Task: estimate the r²SCAN result for Zr3NbV8 in R3m.
Answer: magnetic moment at the Nb site -0.19 μ_B

Task: estimate the PET-OMat-S (machine-learned potential) result for Li3Pt7 in C2/m.
Answer: bulk elastic modulus 162 GPa